Calculations on La2Pt2Ag (space group No. 127) with r²SCAN yield a hull distance of 20 meV/atom, an atomization energy per atom of 5.42 eV per atom, a density of states at the Fermi level of 0.69 per eV per atom, a bare Sommerfeld coefficient of 8.10 mJ/(mol K²), a theoretical density of 10.63 g cm⁻³ and a formation enthalpy with spin-orbit coupling of -0.962 eV per atom.
Calculations on Zr2CoPd3Ge3 (space group No. 38) with PBEsol+DMFT yield an electronic specific heat coefficient of 15.183 mJ/(mol K²).
With r²SCAN, we obtain for La2Y3S4 (space group No. 12) a hull distance of 51 meV/atom, an atomization energy per atom of 5.60 eV per atom, a density of states at the Fermi level of 0.53 per eV per atom, a bare Sommerfeld coefficient of 11.25 mJ/(mol K²) and a theoretical density of 5.02 g cm⁻³.
Calculations on Ti6PdAu (space group Pm-3) with r²SCAN yield a frequency of the lowest Γ-point optical mode (negative values denote imaginary frequencies) of 120.5 cm-1, a mean linear thermal expansivity at room temperature of 9.291 ×10⁻⁶ K⁻¹, a heat-capacity-weighted average of the mode Grüneisen parameters at room temperature of 1.680, an isobaric heat capacity at room temperature of 195.36 J/(mol K) and a S_298.15 of 253.36 J/(mol K).
With r²SCAN, harmonic, we obtain for Li2PtAl2 (space group R-3m) an upper-to-lower edge frequency ratio of the lowest phonon band gap (r2SCAN, 1 if no gap) of 1.16, a phonon zero-point energy computed with the r2SCAN functional of 49.3 meV/atom and a vib. entropy (298 K, r2SCAN) of 120.5 J/(mol K).
Calculations on melt-quenched amorphous Fe60Co20B14Zr6 with r²SCAN (remark: a learned potential made the glass) yield a vibrational contribution to the entropy at room temperature of 3.27 k_B per atom and a ZPE of 43.7 meV/atom.
Calculations on ScSbO4 (space group No. 65) with GGA-PBEsol yield a frequency of the lowest Γ-point optical mode (negative values denote imaginary frequencies) of 112.4 cm-1, a one-third of the trace of the high-frequency dielectric tensor of 4.555, a mean linear thermal expansivity at room temperature of 3.801 ×10⁻⁶ K⁻¹, a heat-capacity-weighted average of the mode Grüneisen parameters at room temperature of 0.796, an isobaric heat capacity at room temperature of 111.54 J/(mol K) and a S_298.15 of 102.12 J/(mol K).
Calculations on Pd2Bi (space group No. 36) with r²SCAN yield a hull distance of 44 meV/atom, an atomization energy per atom of 3.72 eV per atom, a density of states at the Fermi level of 0.27 per eV per atom, a bare Sommerfeld coefficient of 1.92 mJ/(mol K²), a theoretical density of 12.27 g cm⁻³ and a formation enthalpy with spin-orbit coupling of -0.161 eV per atom.
Calculations on Tl4PbCdO8 (space group No. 160) with r²SCAN yield a hull distance of 62 meV/atom, an atomization energy per atom of 3.35 eV per atom, a density of states at the Fermi level of 0.05 per eV per atom, a bare Sommerfeld coefficient of 1.5 mJ/(mol K²), a theoretical density of 9.36 g cm⁻³ and a formation enthalpy with spin-orbit coupling of -0.806 eV per atom.
Calculations on Zr2CrRh (space group No. 123) with r²SCAN yield a hull distance of 86 meV/atom, an atomization energy per atom of 5.43 eV per atom, a density of states at the Fermi level of 0.41 per eV per atom, a bare Sommerfeld coefficient of 3.84 mJ/(mol K²) and a theoretical density of 7.99 g cm⁻³.
With PBEsol+DMFT, we obtain for Ru6Ge2Si (space group No. 189) an electronic specific heat coefficient of 35.991 mJ/(mol K²).
Calculations on CrPt (space group P4/mmm) (-3% uniaxial strain along [001], other dimensions held) with PBEsol+DMFT yield an electronic specific heat coefficient of 27.18 mJ/(mol K²).
Calculations on Y2Rh3Cu (space group No. 166) with PBEsol+DMFT yield an electronic specific heat coefficient of 12.552 mJ/(mol K²).
With a learned potential, quasi-harmonic to first order, at constant pressure, without any electrons' part, on a structure that the potential relaxed and DFT didn't, we obtain for ordered LiI0.25Cl0.75 (space group No. 223) a heat capacity at constant pressure at 300 K by a learned potential of 48.4 J/(mol K).
Calculations on a nanosheet of V3S2 (space group No. 139) (number of layers: 1) with PBEsol+DMFT yield an electronic specific heat coefficient of 8.445 mJ/(mol K²).
Calculations on MgZr2Mo (space group No. 123) with PBEsol+DMFT yield an electronic specific heat coefficient of 8.680 mJ/(mol K²).
With r²SCAN, we obtain for Sc2Ni (space group No. 12) a hull distance of 18 meV/atom, an atomization energy per atom of 4.56 eV per atom, a density of states at the Fermi level of 0.73 per eV per atom, a bare Sommerfeld coefficient of 5.16 mJ/(mol K²) and a theoretical density of 4.28 g cm⁻³. In experiments on Sc2Ni (fcc, Fd-3m), the Sommerfeld coefficient is 14.4 mJ/(mol K²).
With PBEsol+DMFT, we obtain for a (0001)-oriented film of Fe2Co3 (approx. thickness: 10 Å, orientation: {111} (parent cubic basis), substitution: Ru for outermost Fe) an electronic specific heat coefficient of 37.585 mJ/(mol K²).
Calculations on Hf5Co4Ge (space group No. 123) with PBEsol+DMFT yield an electronic specific heat coefficient of 37.68 mJ/(mol K²).
Calculations on amorphous Fe62B21Si10Mo7 with r²SCAN (remark: a learned potential made the glass) yield a vibrational contribution to the entropy at room temperature of 2.92 k_B per atom and a ZPE of 51.4 meV/atom.
With r²SCAN, we obtain for LaGaIrO6 (space group No. 163) a vib. entropy (50 K) of 18.0 J/(mol K), a vib. entropy (100 K) of 54.0 J/(mol K), a vib. entropy (200 K) of 126.9 J/(mol K), a vib. entropy (298 K) of 189.0 J/(mol K), a vib. entropy (600 K) of 324.0 J/(mol K) and a vib. entropy (1000 K) of 433.8 J/(mol K).
With r²SCAN, we obtain for RbIn3Cr2O8(OH)6 (space group No. 166) a molar heat capacity at constant volume at 50 K of 94 J/(mol K), a molar heat capacity at constant volume at 100 K of 198 J/(mol K), a molar heat capacity at constant volume at 200 K of 338 J/(mol K), a molar heat capacity at constant volume at 298 K of 424 J/(mol K), a molar heat capacity at constant volume at 600 K of 533 J/(mol K) and a molar heat capacity at constant volume at 1000 K of 580 J/(mol K).
Calculations on Ni7Cd (space group Fm-3m) (on the lattice of Ni7Zn) with PBEsol+DMFT yield an electronic specific heat coefficient of 101.84 mJ/(mol K²).
With r²SCAN, we obtain for WMnPt6 (space group No. 123) a hull distance of 11 meV/atom, an atomization energy per atom of 6.06 eV per atom, a density of states at the Fermi level of 0.51 per eV per atom, a bare Sommerfeld coefficient of 9.60 mJ/(mol K²), a theoretical density of 19.27 g cm⁻³ and a formation enthalpy with spin-orbit coupling of -0.377 eV per atom.